First-principles data

orthorhombic Mg3MoN3 (space group No. 63) by PET-OMAD-S (machine-learned potential) → unit-cell volume 332.3 Å³, number of atoms in the cell 28
monoclinic In (space group No. 12) by PBE → volume of the unit cell (2 atoms) 55.58 Å³
hexagonal Mg2Ni (space group No. 180) by EAM (force field) (remark: doubtful: it relaxed to a cell whose proportions differ from the given one's by over 8%) → unit cell volume 345.5 Å³, number of atoms in the cell 18
SrCaMg4Ga2Sn2 (space group Amm2) by HSE12 → unit-cell volume 507.5 Å³, number of formula units Z 2
rhombohedral HfZr2WF12 (space group No. 166) by PBEsol (remark: doubtful: it relaxed to a cell whose proportions differ from the given one's by over 8%) → unit cell volume (hexagonal axes) 833.7 Å³, number of atoms in the cell 48
SrIr2In2 (space group P4/nmm) by PET-MAD-S 1.6 (machine-learned potential) → cell volume (10 atoms) 226.8 Å³
monoclinic PdPuS2 (space group No. 14) by r²SCAN → cell volume V (Z = 4) 314.2 Å³
rhombohedral BaNi3 (space group No. 166) by r²SCAN → volume of the conventional unit cell (hexagonal axes) 230.6 Å³, number of atoms in the cell 12
zircon-type LuPO4 by PET-OMAD-S (machine-learned potential) → conventional cell volume 281.1 Å³, number of formula units Z 4, volume per atom 11.71 Å³
monoclinic Sc5TiAs6 (space group No. 12) by r²SCAN → conventional cell volume (Z = 2) 476.6 Å³, volume per atom 19.86 Å³
Cs2CaO2 (space group Ibam) by r2SCAN+rVV10 → unit cell volume (20 atoms) 481.0 Å³, volume per atom 24.05 Å³
antiperovskite Ni3ZnN by PBE+rVV10L → conventional cell volume (Z = 1) 52.90 Å³
orthorhombic Sm2ZnAl (space group No. 65) by PBEsol → unit cell volume (8 atoms) 193.7 Å³
tetragonal Mg3PdCu8 (space group No. 115) by MACE-MPA-0 (machine-learned potential) → unit-cell volume (Z = 1) 169.8 Å³
diamond-cubic Ge (space group Fd-3m) by SevenNet-l3i5 (machine-learned potential) → volume of the unit cell 190.1 Å³, number of atoms in the cell 8, volume per atom 23.76 Å³
rhombohedral In8Se3 (space group No. 166) by rev-vdW-DF2 → conventional cell volume (hexagonal axes, Z = 3) 894.0 Å³